Computed values

InPt2Y2 (P4/mbm, No. 127) / r²SCAN (remark: with spin-orbit coupling) / energy above competing phases: 38 meV/atom
H4HgK2Zn (I-42m, No. 121) / r²SCAN (remark: with spin-orbit coupling) / energy above competing phases: 92 meV/atom
Au2ScInO4 (R-3m) / r²SCAN+rVV10 (remark: with spin-orbit coupling) / energy above competing phases: 53 meV/atom
BiInO3 (Pna21) / r²SCANh (remark: with spin-orbit coupling) / energy above competing phases: 42 meV/atom